Calculations on nitrogen replacing oxygen paired with zinc replacing gallium in beta-gallia [No. 12] with r²SCAN (remark: N_O–Zn_Ga(+6) is lower with its parts further apart; N_O–Zn_Ga(+6) may not be converged) yield a metastable (+6/+5) thermodynamic transition level above the valence band edge of -0.31 eV.

Calculations on Bi on Si's site next to Te on Si's site in diamond cubic Si [Fd-3m] with r²SCAN yield a metastable (+3/+2) thermodynamic transition level above the valence band edge of -0.09 eV and a metastable (+2/+1) thermodynamic transition level above the valence band edge of -0.11 eV.

With r²SCAN, we obtain for titanium replacing aluminum paired with hydrogen in an interstitial position in w-aluminium nitride a metastable (+2/+1) thermodynamic transition level above the valence band edge of 2.30 eV and a metastable (+1/0) thermodynamic transition level above the valence band edge of 1.04 eV.

Calculations on Na on Zn's site next to S on O's site in wurtzite ZnO [P63mc] with r²SCAN yield a metastable (+4/+3) thermodynamic transition level above the valence band edge of -0.64 eV, a metastable (+3/+2) thermodynamic transition level above the valence band edge of 0.04 eV and a metastable (+2/+1) thermodynamic transition level above the valence band edge of -0.40 eV.

Calculations on yttrium replacing zirconium paired with fluorine in an interstitial position in monoclinic zirconium oxide with r²SCAN (remark: Y_Zr–F_i(0) can rearrange into a lower defect; the host may rearrange around Y_Zr–F_i(0); Y_Zr–F_i can rearrange into a lower defect) yield a metastable (0/-1) thermodynamic transition level above the valence band edge of 1.10 eV.

Calculations on boron replacing magnesium paired with hydrogen in an interstitial position in periclase (magnesia) with HSE06 yield a metastable (+2/+1) thermodynamic transition level above the valence band edge of 4.43 eV, a metastable (+2/+1) thermodynamic transition level below the conduction band edge of 2.12 eV, a metastable (+1/0) thermodynamic transition level above the valence band edge of 2.21 eV and a metastable (+1/0) thermodynamic transition level below the conduction band edge of 4.33 eV.

With HSE06, we obtain for germanium replacing aluminum paired with hafnium replacing aluminum in α-aluminium oxide [No. 167] (remark: some electrons of Ge_Al–Hf_Al(-4) may be the host's own; Ge_Al–Hf_Al(-4) may not be converged; the host may rearrange around Ge_Al–Hf_Al(-4)) a metastable (-3/-4) thermodynamic transition level above the valence band edge of 7.90 eV and a metastable (-3/-4) thermodynamic transition level below the conduction band edge of 0.20 eV.

Calculations on La on Hf's site next to interstitial H in HfSiO4 [I41/amd] with r²SCAN yield a metastable (0/-1) thermodynamic transition level above the valence band edge of 5.38 eV and a metastable (-1/-2) thermodynamic transition level above the valence band edge of 2.87 eV.